Calculated properties

ordered BiI0.5Br0.5 (space group C2/m, no. 12) by r²SCAN+D4 -> formation energy from the elements -0.44 eV atom⁻¹
Sr2(O2)F2 (space group C2/m, no. 12) by DFT-r2SCAN -> formation energy from the elements -3.14 eV atom⁻¹
Li2IrO4 (space group P2/c, no. 13) by DFT-r2SCAN -> formation energy from the elements -1.35 eV atom⁻¹
Ba2GaSi3 (space group Pmm2, no. 25) by DFT-r2SCAN -> formation energy from the elements -0.48 eV atom⁻¹
Zn2BeMnTe4 (space group I-42m, no. 121) by r²SCAN+rVV10 -> formation energy from the elements -0.50 eV atom⁻¹
ZrMoN2 (space group P-6m2, no. 187) by SevenNet-0 (machine-learned potential) -> formation energy from the elements -0.88 eV atom⁻¹
Tl4TiS4 (space group P-1, no. 2) by r²SCAN+rVV10 -> formation energy from the elements -0.82 eV atom⁻¹
Na3LuF6 (space group P21/m, no. 11) by DFT-r2SCAN -> formation energy from the elements -3.52 eV atom⁻¹